Simulation summary

With DFT (r2SCAN), we obtain for InAu6Pd5 (Cmmm) a cell volume (Z = 2) of 397.4 Å³.
Calculations on Ga6InN5As2 (R3m) with DFT (r2SCAN) yield a unit cell volume (hexagonal axes) of 624.3 Å³, a number of atoms in the cell of 42 and a volume per atom of 14.86 Å³.
With DFT (r2SCAN), we obtain for NiPS4 (P-1) a volume of the conventional unit cell (12 atoms) of 246.8 Å³.
With DFT (PBEsol), we obtain for 2H-AgGaO2 (P63/mmc) a unit-cell volume of 95.56 Å³ and a number of formula units Z of 2.
With SevenNet-0 (machine-learned potential), we obtain for InTa2C (P6_3/mmc) a unit cell volume (8 atoms) of 126.8 Å³.
Calculations on MgNi4Ge (P-6m2) with PET-OMat-S (machine-learned potential) yield a unit cell volume of 72.70 Å³, a number of formula units Z of 1 and a volume per atom of 12.12 Å³.
Calculations on Sn2Al4Ac3 (C2/m) with DFT (r2SCAN) yield a cell volume (18 atoms) of 517.3 Å³ and a volume per atom of 28.74 Å³.
Calculations on GaRuSr2O6 (Fm-3m) with hybrid DFT (HSE06) (remark: not the ground state) yield a volume of the conventional unit cell (40 atoms) of 471.9 Å³.
Calculations on Li4SnSiSb4 (Amm2) with DFT (PBE) yield a volume of the conventional unit cell of 492.7 Å³, a number of atoms in the cell of 20 and a volume per atom of 24.63 Å³.
Calculations on Co2Yb (Fd-3m) with DFT (r2SCAN) yield a unit-cell volume of 358.8 Å³ and a number of formula units Z of 8.
Calculations on Ni6TiSi (P4/mmm) with DFT (r2SCAN) yield a cell volume (Z = 1) of 87.12 Å³ and a volume per atom of 10.89 Å³.
Calculations on Bi2Cd2NaK (P4mm) with B3LYP yield a volume of the conventional unit cell of 203.8 Å³ and a number of formula units Z of 1.
With DFT (r2SCAN), we obtain for ordered Mg0.75Hg0.25O (Pmn2_1) a cell volume V of 209.1 Å³, a number of atoms in the cell of 16 and a volume per atom of 13.07 Å³.
Calculations on BiSbSeTe2 (P2_1/m) with PBE+D3(BJ) yield a cell volume (Z = 2) of 307.7 Å³.
Calculations on GaMnKF7 (Imma) with r2SCAN+U yield a cell volume V of 573.2 Å³ and a number of atoms in the cell of 40.
Calculations on Cu4Ni6LuLa (P6/mmm) with DFT (r2SCAN) yield a conventional cell volume (Z = 1) of 166.5 Å³ and a volume per atom of 13.88 Å³.